Calculated properties

PET-OMat-S (machine-learned potential) predicts that NiCu2Sn4 in No. 12 has a conventional cell volume (Z = 2) of 271.9 Å³.
LDA gives ZrTiTe4 in No. 164 a unit cell volume of 156.6 Å³, a number of formula units Z of 1 and a volume per atom of 26.10 Å³.
r2SCAN gives Cs2EuAlO4 in I-4 a volume of the unit cell of 329.4 Å³ and a number of formula units Z of 2.
HSE06 predicts that ZrInSeS in No. 160 has a unit cell volume (hexagonal axes, 12 atoms) of 293.8 Å³.
r²SCAN+rVV10 gives BiCuS2 in No. 62 a cell volume V (Z = 4) of 345.3 Å³.
PBEsol gives Rb5HBr3F in No. 8 a unit-cell volume (20 atoms) of 675.6 Å³.
r2SCAN gives magnesium dimolybdate in No. 14 a unit cell volume (Z = 4) of 633.6 Å³.
revTPSS gives γ′-trinickel aluminide a volume of the unit cell (Z = 1) of 43.40 Å³.